Calculated properties

KNbS3 (No. 221) | DFT-LDA | unit cell volume (5 atoms): 108.6 Å³
RbHgSbCl6 (P312) | r2SCAN+rVV10 | unit cell volume: 288.5 Å³ | number of atoms in the cell: 9
KLa2V3O9 (No. 12) | r2SCAN meta-GGA | unit cell volume: 345.0 Å³ | number of formula units Z: 2
Mg2Zr2CoPdIn2 (P-4m2) | DFT (PBEsol) | unit cell volume: 145.5 Å³ | number of formula units Z: 1 | volume per atom: 18.19 Å³
BeIn2Te4 (I-4) | r2SCAN+rVV10 | unit cell volume (14 atoms): 442.5 Å³ | volume per atom: 31.61 Å³
Ta3Al3C5 (No. 8) | RPBE | unit cell volume: 254.1 Å³ | number of formula units Z: 2
PbBiSe2Br (No. 12) | r2SCAN+rVV10 | unit cell volume (20 atoms): 625.2 Å³
Mg3HgO4 (No. 166) | MACE-MPA-0 (machine-learned potential) | unit cell volume (hexagonal axes): 261.1 Å³ | number of formula units Z: 3